Calculated properties

compound & space group & theory & result \\
\hline
OsRbCsO4 & I-4, no. 82 & PBEsol0 & conventional cell volume 369.1 Å³; number of formula units Z 2 \\
Fe2V3 & C2/m, no. 12 & PBEsol & conventional cell volume (10 atoms) 115.8 Å³ \\
rock-salt YN & Fm-3m, no. 225 & PBEsol & conventional cell volume 114.5 Å³; number of formula units Z 4; volume per atom 14.32 Å³ \\
LaScO3 & P3m1 & MACE-MPA-0 (machine-learned potential) & conventional cell volume 71.29 Å³; number of formula units Z 1; volume per atom 14.26 Å³ \\
Cu3ZnO4 & P4mm, no. 99 & LDA & conventional cell volume 88.77 Å³; number of atoms in the cell 8 \\
LaNiPS & P4/nmm & PBEsol & conventional cell volume (Z = 2) 144.8 Å³ \\
InBiNa2Se4 & P2/m, no. 10 & r²SCAN+rVV10+SOC & conventional cell volume 201.2 Å³; number of atoms in the cell 8 \\
NbCrPt14 & P-1 & PBEsol & conventional cell volume 239.2 Å³; number of atoms in the cell 16 \\
alpha-RuP4 & - & r2SCAN & conventional cell volume 155.0 Å³; number of formula units Z 2 \\
NbI2 & I4/mmm & r²SCAN+rVV10 & conventional cell volume 1499 Å³; number of formula units Z 12 \\
NaCaN & F-43m & r2SCAN & conventional cell volume 194.4 Å³; number of formula units Z 4 \\
SnIn2O5 & Cmcm, no. 63 & r²SCANh & conventional cell volume 447.7 Å³; number of atoms in the cell 32 \\
Al2CuAgSe4 & Amm2, no. 38 & HSE06 & conventional cell volume 373.3 Å³; number of formula units Z 2 \\
Cu2BF7 & P-1, no. 2 & r²SCAN+U+rVV10 & conventional cell volume 244.8 Å³; number of atoms in the cell 20; volume per atom 12.24 Å³ \\
CrHfN2 & P-3m1, no. 164 & SevenNet-l3i5 (machine-learned potential) & conventional cell volume 42.34 Å³; number of atoms in the cell 4 \\
NbHf3C3N & Amm2, no. 38 & r2SCAN & conventional cell volume 190.3 Å³; number of formula units Z 2; volume per atom 11.90 Å³ \\
PaNaCl14 & P1, no. 1 & r²SCAN+rVV10 & conventional cell volume (16 atoms) 465.3 Å³; volume per atom 29.08 Å³ \\
Al2BaTe4 & I422, no. 97 & rev-vdW-DF2 & conventional cell volume (Z = 2) 499.6 Å³ \\
InYGe2O7 & C2, no. 5 & MACE-MPA-0 (machine-learned potential) & conventional cell volume (22 atoms) 305.7 Å³ \\
PtMgCa2O6 & P2_1/c, no. 14 & r2SCAN & conventional cell volume (20 atoms) 230.4 Å³ \\
Cu5Co9 & P3m1, no. 156 & PBEsol & conventional cell volume 150.1 Å³; number of formula units Z 1 \\
CeMn2Si2 & I4/mmm & r2SCAN & conventional cell volume 178.1 Å³; number of atoms in the cell 10 \\
CdO & Fm-3m & PBE & conventional cell volume (8 atoms) 109.4 Å³; volume per atom 13.68 Å³ \\
Cr2PdO6 & P4_2/mnm, no. 136 & r²SCAN+U & conventional cell volume 176.9 Å³; number of formula units Z 2 \\
CaWO4 & I41/amd & r2SCAN & conventional cell volume 360.7 Å³; number of formula units Z 4 \\
SrBiO2Cl & I4mm & r²SCAN+rVV10 & conventional cell volume (10 atoms) 195.5 Å³; volume per atom 19.55 Å³ \\
SeTe & C2/m & rev-vdW-DF2 & conventional cell volume 240.2 Å³; number of formula units Z 4 \\
Al2Ta & Cmmm, no. 65 & PBE & conventional cell volume 194.4 Å³; number of formula units Z 4 \\
AuLiF4 & C2/c, no. 15 & r2SCAN & conventional cell volume (24 atoms) 298.8 Å³ \\
Pd3Se & Cmcm & r2SCAN & conventional cell volume 266.6 Å³; number of atoms in the cell 16; volume per atom 16.66 Å³ \\
Al2PAs & Pmn2_1, no. 31 & PET-OMat-S (machine-learned potential) & conventional cell volume 177.2 Å³; number of formula units Z 2 \\
Ti12Bi4N9 & C2/m, no. 12 & r2SCAN & conventional cell volume 759.0 Å³; number of atoms in the cell 50; volume per atom 15.18 Å³ \\